{"compound": "cubic Tl₄Al₃Ge₃O₁₂Br", "space_group": "P-43n", "system": "temperature: 300", "method": "Boltzmann equation in r2SCAN", "orientationally averaged κ_lat at 300 K from r2SCAN [W/m·K]": 0.83, "lattice thermal conductivity along the least conductive direction at 300 K (BTE, r2SCAN) [W/m·K]": 0.83, "κL anisotropy (max/min) at 300 K from the r²SCAN phonon BTE": 1.00, "average frequency-normalised phonon linewidth at 300 K (Boltzmann transport, r2SCAN) [%]": 5.4, "wave-like tunneling fraction of the lattice thermal conductivity at 300 K from the Boltzmann transport equation with r2SCAN [%]": 52}
{"compound": "hexagonal SmInO₃", "space_group": "P6₃cm", "system": "temperature: 300", "method": "Boltzmann equation in r2SCAN", "orientationally averaged κ_lat at 300 K from r2SCAN [W/m·K]": 13.66, "lattice thermal conductivity along the least conductive direction at 300 K (BTE, r2SCAN) [W/m·K]": 13.47, "κL anisotropy (max/min) at 300 K from the r²SCAN phonon BTE": 1.04, "mode-averaged phonon linewidth normalized by frequency at 300 K with the r2SCAN meta-GGA [%]": 1.8, "wave-like tunneling fraction of the lattice thermal conductivity at 300 K from the Boltzmann transport equation with r2SCAN [%]": 4}
{"compound": "lithium niobate-type magnesium titanate", "system": "temperature: 300", "experiment": "MgTiO3 (R-3): thermal conductivity 7.53 W/(m K) (commercial dielectric ceramic grade)", "method": "Boltzmann equation in r2SCAN", "orientationally averaged κ_lat at 300 K from r2SCAN [W/m·K]": 12.5}
{"compound": "orthorhombic PtGeS", "space_group": "Pca2₁", "system": "temperature: 300", "method": "Boltzmann equation in r2SCAN", "orientationally averaged κ_lat at 300 K from r2SCAN [W/m·K]": 22.8, "lattice thermal conductivity along the least conductive direction at 300 K (BTE, r2SCAN) [W/m·K]": 19.07, "κL anisotropy (max/min) at 300 K from the r²SCAN phonon BTE": 1.36, "average frequency-normalised phonon linewidth at 300 K (Boltzmann transport, r2SCAN) [%]": 0.3, "wave-like tunneling fraction of the lattice thermal conductivity at 300 K from the Boltzmann transport equation with r2SCAN [%]": 0.0}